First-principles data

formula	symmetry	system	method	result
Sr4Bi2O	#11	-	hybrid DFT (HSE06)	calculated Eg 0.57 eV
Gd3Os2O10	#2	Os-189 Moessbauer spectrometry	DFT (r2SCAN)	Os IS (vs. 189Ir source) -0.86 mm/s
CaYNi	#12	-	DFT (r2SCAN)	Ca 3d PDOS at EF (states/eV/Ca atom) 0.43; Y 4d PDOS at EF (states/eV/Y atom) 1.03; Ni 3d PDOS at EF (states/eV/Ni atom) 0.35
Cs3Y2BiTe6	#12	-	r²SCAN+rVV10	energy above hull (E_hull) 4 meV per atom; cohesion energy 3.74 eV per atom; volumetric mass density 5.44 g/cm^3; formation energy per atom including spin-orbit coupling -1.332 eV per atom
TiPdGe contact on BP(110)	-	-	DFT (r2SCAN)	interfacial energy σ 1.61 J/m2
HfZrAs2	#186	-	DFT (r2SCAN)	ε2^inter(3 eV) 10; ε2^inter(5 eV) 10
Rb3H6TeO6Cl3	#167	-	r²SCAN + spin-orbit coupling	SOC-induced valence-band spin splitting 0.00 meV; spin-splitting parameter α of the valence band 0.00 eV Å; spin splitting of the conduction band 0.00 meV; k-linear conduction-band spin-splitting coefficient 0.00 eV Å
C11H8HgI3N3O	#12	-	r²SCAN+rVV10	avg. Bader charge (Hg) 0.53 e; avg. Bader charge (C) 0.36 e; avg. Bader charge (O) -1.21 e; avg. Bader charge (N) -1.31 e; avg. Bader charge (H) 0.14 e; avg. Bader charge (I) -0.15 e
SrCdSi	#194	-	DFT (r2SCAN)	ε2^inter(0.5 eV) 0.19; ε2^inter(0.75 eV) 0.02; ε2^inter(1 eV) 0.09; ε2^inter(1.25 eV) 16; ε2^inter(1.5 eV) 26; ε2^inter(2 eV) 29
Na2Pb2US6	#12	-	r²SCAN + spin-orbit coupling	SOC-induced valence-band spin splitting 0.00 meV; spin-splitting parameter α of the valence band 0.00 eV Å; spin splitting of the conduction band 0.00 meV; k-linear conduction-band spin-splitting coefficient 0.00 eV Å
YCuAl2	Cmcm	-	DFT (r2SCAN)	ε2^inter(0.5 eV) 64; ε2^inter(0.75 eV) 35; ε2^inter(1 eV) 20; ε2^inter(1.25 eV) 14; ε2^inter(1.5 eV) 12; ε2^inter(2 eV) 10
Ca3Ir2As4	#12	-	hybrid DFT (HSE06)	calculated Eg 0.00 eV
Cu2Au6Ga	P42/mnm	-	DFT (r2SCAN)	ε′(633 nm) -13; imaginary part of the dielectric function at 633 nm 6.1
Ga31AlO48	#146	-	B3LYP	calculated Eg 4.70 eV
BaSbO2Cl	#63	temp. 300 K	DFT (r2SCAN)	median mean free path of heat carriers 18 nm; median vg (heat carriers) 2.2 km s⁻¹; median phonon lifetime (heat-carrying modes) 9.9 ps
NaCr5C9Se8	C2/m	-	DFT-PBEsol	enthalpy of formation -0.32 eV per atom